With r2SCAN with independent particles and HSE06's gap, we obtain for orthorhombic Bi2MoO6 (gap: HSE06, wavelength: 589, thickness: 500) a variation of the optical absorption onset with polarisation of 0.27 eV, an α(589 nm) of 0.00 per μm, a theoretical maximum solar cell efficiency for a film 500 nm thick of 1.0 %, an independent-particle electronic dielectric constant of 5.64 and an Abbe coefficient of 19.0.